crystal & symmetry & method & crystallographic density Dx [g/cc] & energy relative to competing phases [meV atom⁻¹] & atomisation energy per atom [eV per atom] \\
\hline
K2SbAsF10 & P-1 & r²SCAN+rVV10 & 3.57 & 23 & 3.89 \\